First-principles data

Formula; Space group; Functional; Elastic shear modulus [GPa]; Young's modulus [GPa]
LiAgCdSnSe2S2; C2; DFT-r2SCAN; 14; 39